DFT results

- Mo(110) on a ZrO$_2$(100) (polar orthorhombic hafnia type) substrate: r2SCAN+rVV10 with HSE06 band edges electron barrier 1.22 eV
- P63/mmc MnSb(10-11) on I4/mmm Nd2O2Te(101): r2SCAN+rVV10 with HSE06 band edges (remark: this method failed a lab check: a barrier's change between two metals on one substrate; 4f levels left out) electron barrier 0.54 eV, hole barrier 1.64 eV
- Co(0001) on a rhombohedral perovskite-structured LaAlO$_3$(11−20) substrate: r2SCAN+rVV10 with HSE06 band edges electron barrier 1.55 eV
- Mo$_3$Si/Si(100) interface, with segregated W: r2SCAN with HSE06 band edges (remark: this method failed its lab check) electron barrier 0.55 eV, hole barrier 0.57 eV
- GdSi/AlAs(110) interface: r2SCAN with HSE06 band edges (remark: this method failed a lab check: a barrier's change between two contacts on one III–V crystal; this method failed a lab check: a barrier's change between two nitrides or other such compounds on Si or Ge; 4f levels left out) electron barrier 1.22 eV, hole barrier 0.77 eV
- amorphous Ga$_{0.9}$Mg$_{0.1}$O$_{1.45}$ on Ge: r2SCAN with hybrid band edges (remark: a learned potential made the glass; this method failed its lab check) electron barrier 0.499 eV, hole barrier 3.71 eV
- cubic YMg(110)/trigonal Te(10-10) Schottky contact: r2SCAN+rVV10 with HSE06 band edges (remark: this method failed a lab check: a barrier's change between two metals on one substrate) electron barrier 0.45 eV, hole barrier -0.04 eV
- hcp Lu(0001)/InSe(0001) (P-6m2) Schottky contact: r2SCAN+rVV10 with HSE06 band edges (remark: this method failed a lab check: a barrier's change between two metals on one substrate) electron barrier 0.79 eV, hole barrier 0.31 eV
- ErSi/Ge(111) interface: r2SCAN with HSE06 band edges (remark: 4f levels left out) electron barrier 0.49 eV, hole barrier 0.16 eV
- P4/nmm Ta2Se(001) on P4/nmm LaOBr(001): r2SCAN+rVV10 with HSE06 band edges (remark: this method failed a lab check: a barrier's change between two metals on one substrate) electron barrier 1.11 eV, hole barrier 3.91 eV
- Pnma Co2Si(100) on R3m InSe(0001), fit 2: r2SCAN+rVV10 with HSE06 band edges (remark: this method failed a lab check: a barrier's change between two metals on one substrate) electron barrier 0.161 eV, hole barrier 0.963 eV
- Pm-3m TaIr3(100) on I41/amd Mg2NF(001): r2SCAN+rVV10 with HSE06 band edges (remark: this method failed a lab check: a barrier's change between two metals on one substrate) electron barrier 0.94 eV, hole barrier 2.74 eV